We ran RPBE on the orthorhombic In3Te(1 1 0) surface (Imma, orthorhombic) and found that its surface energy σ is 0.09 J/m².

When a vanadium-on-In substitution in tetragonal InAlP2 (I-42d, tetragonal) is calculated with r2SCAN with HSE06 band edges, the emission linewidth at 300 K for hole capture by the -1 charge state is 0.24 eV.

When InGa3N4 (P3m1) is calculated with r2SCAN+SOC (remark: The undoped crystal's own electrons and holes change the coefficient by 10 μV/K or more up to 10¹⁸ per cm³ at 900 K, and the second set's often at heavier doping and lower temperature too. Those values hang on the gap, and on giving electrons and holes the same relaxation time. r2SCAN usually makes a gap too narrow. HSE06 gives these bands a gap of 1.85 eV), the undoped electrical conductivity over relaxation time at 600 K is 0.00022 ×10¹⁸ per Ω m s and the undoped electrical conductivity over relaxation time at 900 K is 0.012 ×10¹⁸ per Ω m s.

When tetragonal ThAsTe (P4/nmm, tetragonal) is calculated with r2SCAN+rVV10, the calculated band-gap energy is 0.00 eV.

When monoclinic CaMg3Zn3 (P2_1/m, monoclinic) is calculated with r2SCAN meta-GGA, the mean net atomic charge of Ca from Bader analysis is 1.29 e, the mean net atomic charge of Mg from Bader analysis is 0.74 e and the mean net atomic charge of Zn from Bader analysis is -1.15 e.

We ran r2SCAN+rVV10 on triclinic Au(AsF6)2 (P-1, triclinic) and found that its stiffness matrix element C44 is 10.3 GPa, its stiffness matrix element C55 is 11.2 GPa, its stiffness matrix element C66 is 6.4 GPa, its stiffness matrix element C14 is -1.4 GPa, its stiffness matrix element C15 is 0.9 GPa and its stiffness matrix element C16 is -0.1 GPa.

When triclinic BaPbCr2O5 (P-1, triclinic) is calculated with r2SCAN+U, the total magnetic moment per atom is 0.00 μB per atom.

When a vacancy–Sn defect pair (V_Ga–Sn_In) in monoclinic InGaZnO4 (P2/m, monoclinic) (ordered alloy phase) is calculated with HSE06 hybrid DFT (remark: v_Ga(-2) can rearrange into a lower defect; v_Ga can rearrange into a lower defect), the E_bind (positive means attraction) for Sn_In^{•} + V_Ga′′ -> (Sn_In–V_Ga)′ is 0.73 eV.